Calculations on monoclinic PrBO3 (praseodymium borate) (C2/c, monoclinic) with HSE06 (remark: 4f levels left out) yield a calculated least direct gap of 6.47 eV.

Calculations on hexagonal Ca3Be6(B3O10)(BO3)2F (P6_3/m, hexagonal) with HSE06 yield a calculated least direct gap of 7.73 eV and a calculated band gap with spin-orbit coupling of 7.73 eV.

With r2SCAN+rVV10, we obtain for monoclinic SiH2Br6 (C2/c, monoclinic) a calculated least direct gap of 4.55 eV.

With HSE06, we obtain for C10H17NO5S (C2) a calculated least direct gap of 5.21 eV and a calculated band gap with spin-orbit coupling of 5.21 eV.

With HSE06, we obtain for monoclinic Nd5O4(TeO3)2Cl3 (C2/m, monoclinic) (remark: 4f levels left out) a calculated least direct gap of 4.96 eV, a calculated band gap with spin-orbit coupling of 4.76 eV and a calculated least direct gap with spin-orbit coupling of 4.93 eV.

Calculations on tetragonal Rb3MnCl5 (I4/mcm, tetragonal) with HSE06 yield a calculated least direct gap of 5.69 eV.

Calculations on triclinic C36H30As2N2O4Pd (P-1, triclinic) with HSE06 yield a calculated least direct gap of 3.95 eV and a calculated band gap with spin-orbit coupling of 3.83 eV.

Calculations on GdNiO2 (C2/m) with r2SCAN+U yield a calculated least direct gap of 2.35 eV.